First-principles data

According to HISS, Ag₂Co₃Rh in Amm2, orthorhombic has a computed electronic band gap of 0.00 eV.
At the DFT-r2SCAN level, VNiRhIr in Pmmm shows a computed electronic band gap of 0.00 eV.